Crystal  Symmetry  Functional  Absorption of a small sphere in water (400 to 700 nm) [μm²/μm³]  Absorption of a small sphere in water (700 to 1350 nm) [μm²/μm³]
FeIrGa  P-62m  r²SCAN  12  3.9
orthorhombic FeMn$_3$Ta$_4$  Pmmm, no. 47  r²SCAN  7.3  2.8
cubic SnCuIr$_2$  Fm-3m, no. 225  r²SCAN  17  6.3
Sr8In  I4/mmm  r²SCAN  51  8.2
orthorhombic Au$_2$Mg$_3$Ca  Pmc2$_1$, no. 26  r²SCAN  18  3.6
Ca2Ag5  Ibam  r²SCAN  43  2.9
cubic PtCaP  P2$_1$3, no. 198  r²SCAN  15  7.9
tetragonal ordered LaIr$_2$Ga$_{1.5}$Al$_{0.5}$  P-4m2, no. 115  r²SCAN  13  5.2
orthorhombic Zn$_9$Cu$_2$Sc$_3$  Immm, no. 71  r²SCAN  23  3.9
hexagonal Ga$_3$Ru$_2$Mg$_3$  P-62m, no. 189  r²SCAN  18  5.7
orthorhombic ordered Ba$_{0.75}$Sr$_{0.25}$Ag  Pmm2, no. 25  r²SCAN  40  8.3
hexagonal In$_3$IrCa$_2$  P6$_3$/mmc, no. 194  r²SCAN  16  5.6
tetragonal Ga$_3$Cu$_4$PdY$_2$  P-4m2, no. 115  r²SCAN  30  3.0
monoclinic ZrHf$_2$ScAs$_4$  P2/m, no. 10  r²SCAN  16  12
rhombohedral Ga$_4$PdRu$_2$La  R-3m, no. 166  r²SCAN  18  6.2
Mg4Ag2Au  R-3m  r²SCAN  14  2.8
tetragonal SnZn$_2$Hf  P4/mmm, no. 123  r²SCAN  11  6.6
rhombohedral CuPdSrBa  R3m, no. 160  r2SCAN+rVV10  30  10
orthorhombic Pt$_3$Mo$_5$  Cmmm, no. 65  r²SCAN  9.2  2.9
Sr3Zn9Al2  Immm  r²SCAN  15  3.8
La2AuSe  Cmcm  r2SCAN+rVV10  32  7.6
tetragonal ordered YTaGe$_{0.5}$Si$_{0.5}$  P4mm, no. 99  r²SCAN  12  5.6
monoclinic In$_7$Ni$_4$Ca$_3$  C2/m, no. 12  r²SCAN  20  4.7
orthorhombic PtY$_2$Si  Amm2, no. 38  r²SCAN  20  5.6
rhombohedral SnAl$_3$Mg$_2$  R-3m, no. 166  r²SCAN  5.9  1.9
monoclinic Sn$_2$AgSbSe$_4$  P2/m, no. 10  r2SCAN+rVV10  13  3.1
orthorhombic RhNiMo$_2$  Pmmn, no. 59  r²SCAN  7.5  3.2
CaCuBN  P4/nmm  r²SCAN  32  11
monoclinic Ca$_5$Si$_4$  C2/m, no. 12  r²SCAN  11  4.5
orthorhombic Bi$_5$RhMg$_2$  Cmcm, no. 63  r2SCAN+rVV10  13  4.0
hexagonal In$_3$IrNi$_2$Y$_3$  P-62m, no. 189  r²SCAN  17  7.0
tetragonal Ga$_3$Pt$_4$PdLa$_2$  P-4m2, no. 115  r²SCAN  19  5.6